First-principles data

With r2SCAN+rVV10, we obtain for Fr3Br2Cl [P-3m1] a volume of the conventional unit cell (6 atoms) of 287.7 Å³.
Calculations on Sr3IrO6 [C2/m] with GGA-PBEsol yield a volume of the unit cell (Z = 2) of 293.1 Å³ and a volume per atom of 14.65 Å³.
Calculations on Y3CuAg2Sn3 [P-62m] with GGA-PBEsol yield a unit cell volume of 197.2 Å³ and a number of formula units Z of 1.
Calculations on MnRbTe2 [I-4m2, No. 119] with LDA yield a unit cell volume of 251.1 Å³ and a number of atoms in the cell of 8.
With optB86b-vdW, we obtain for 2H-WS2 a unit cell volume (6 atoms) of 108.0 Å³.
Calculations on Cd2Ge2As3P [C2, No. 5] with HSE06 yield a unit cell volume of 393.0 Å³ and a number of formula units Z of 2.
Calculations on LiNi4Hf [F-43m, No. 216] with GGA-PBEsol yield a unit cell volume of 295.9 Å³ and a number of atoms in the cell of 24.
With optB88-vdW, we obtain for V2Nb4C3 [P31m, No. 157] a conventional cell volume (9 atoms) of 118.1 Å³.